DFT results

formula  space group  case  theory  remark  result
MgIn2SnO6  P-3m1  -  SOGGA11  doubtful  hole mass (harmonic mean over directions) 0.939 m_e
ScAuTe2  R-3m  -  DFT (r2SCAN)  -  hole mass (harmonic mean over directions) 0.256 m_e
Ga2Al4P5As  P3m1  -  DFT (r2SCAN)  -  hole mass (harmonic mean over directions) 0.370 m_e; median energy of the optical transitions 5.046 eV
SrV$_{2}$O$_{6}$  No. 12  -  DFT (r2SCAN)  doubtful  hole mass (harmonic mean over directions) 4.554 m_e
α-GeSe  Pnma  +1.5% uniaxial strain along [010], other dimensions held  r2SCAN+rVV10  doubtful  hole mass (harmonic mean over directions) 1.290 m_e
Cs2HgGeCl6  Fm-3m  -  DFT-PBEsol  -  hole mass (harmonic mean over directions) 0.467 m_e; shear modulus (Hill average) 12.25 GPa; Young's modulus (Hill average) 32.70 GPa; elastic constant C11 52.72 GPa; elastic constant C12 23.00 GPa
CdLa$_{2}$SiO$_{6}$  No. 148  -  DFT-PBEsol  doubtful  hole mass (harmonic mean over directions) 2.012 m_e
SrSnN2O8  C2/m  -  WC  doubtful  hole mass (harmonic mean over directions) 2.198 m_e